Pb2HfNbO6 (I4/mmm) by GGA-PBEsol -> unit cell volume 271.7 Å³, number of formula units Z 2, volume per atom 13.58 Å³
CuNCO (Pm) by rev-vdW-DF2 -> unit cell volume (Z = 2) 90.39 Å³